DFT results

Formula	Symmetry	System	Method	Average lattice thermal conductivity at 300 K from the Boltzmann transport equation (PBEsol) [W/(m K)]	Lowest directional κL at 300 K from the PBEsol phonon Boltzmann transport equation [W/(m K)]	Lattice thermal conductivity anisotropy κ_max/κ_min at 300 K (PBEsol, BTE)	Average phonon linewidth-to-frequency ratio at 300 K from the Boltzmann transport equation with PBEsol [%]	Coherence fraction κC/κL at 300 K (PBEsol, BTE) [%]
Al2 Bi1 Sb1	I4̄2d	temperature: 300	Boltzmann equation in PBEsol	12.58	11.32	1.17	0.43	0.66